Formula	Space group	Functional	Remark	Result	measured
Sc2CO	R-3m	DFT (r2SCAN)	-	rigidity modulus 128 GPa; E 308 GPa; Poisson's ratio (μ) 0.20; mass density 4.09 g cm⁻³; bulk modulus −V(∂P/∂V) 173 GPa; universal elastic anisotropy (AU) 0.11	-
CaMgGe	Pnma, No. 62	DFT (r2SCAN)	-	Ge rms displacement from equilibrium along a, ⟨u_a²⟩^(1/2), at 298 K 0.090 Å; RMS atomic displacement (Ge, b axis, 298 K) 0.086 Å; root mean square atomic displacement (Ge, ∥ c, 298 K) 0.092 Å	-
CuGa2AsSe2	I-4m2, No. 119	DFT (r2SCAN)	may be too low, without LO-TO splitting	phonon cut-off frequency ν_max 285 cm⁻¹	-
cadmium selenide/zinc telluride interface grown on ZnTe(001)	-	HSE06 + SOC	-	conduction band offset ΔEc (positive if lower in the first layer) 1.38 eV; valence band offset ΔEv (positive if lower in the second layer) -0.768 eV; calculated Eg(first layer) 1.38 eV; calculated Eg(second layer) 1.99 eV	the interface of ZnTe with CdSe: conduction band offset 1.35 eV (ZnTe's edge is the higher, film), valence band offset 0.7 eV (ZnTe's edge is the higher, derived from conduction offset and gaps)